r²SCAN+rVV10 gives cubic PtAsP (space group P213, No. 198) an effective hole mass m_h* along the direction of largest mass of 0.23 m_0, a splitting between the top two valence bands at the VBM of 0.91 eV, a minimum splitting between the top two valence bands near the VBM of 0.55 eV and an energy separation between the VBM and the opposite-spin valence band edge of 0.00 eV.